Calculated properties

At the phonons alone in r2SCAN, at 300 K level, Li2MgGa (F-43m) shows a mean free path of conduction electrons at room temperature with the r2SCAN meta-GGA of 13.8 nm.